Within r2SCAN+rVV10, glassy Si–La–Al–O–N (29.6 at.% Si, 5.1 at.% La, 1.8 at.% Al, 51.4 at.% O and 12.1 at.% N) (remark: a learned potential made the glass) is found to have a vibrational entropy at room temperature of 1.76 k_B per atom and a zero-point energy per atom of 98.8 meV/atom.
glassy Si25.8Y9.1O65.2 was studied in r2SCAN+rVV10 (remark: a learned potential made the glass), where its vibrational entropy at room temperature equals 1.91 k_B per atom and its zero-point energy per atom equals 94.4 meV/atom.
Within r2SCAN+rVV10, amorphous Ge28Se62S10 (remark: a learned potential made the glass) is found to have a vibrational entropy at room temperature of 4.67 k_B per atom and a zero-point energy per atom of 30.6 meV/atom.
glassy GeSbTe (atomic ratio Ge:Sb:Te = 15:13:72) was studied in r2SCAN+rVV10 (remark: a learned potential made the glass), where its vibrational entropy at room temperature equals 5.95 k_B per atom and its zero-point energy per atom equals 18.0 meV/atom.